Computed values

Compound	Space group	Case	Functional	Remark	Result
Li3N3Cl2	C2/m, monoclinic	compare: mixture	RPBE against the same mixture	-	ΔE_RPBE vs. competing-phase mixture 47 meV per atom
Nd3AgSiSe7	P63	-	r2SCAN+rVV10	without LO-TO splitting	ω_max(Γ) 448 1/cm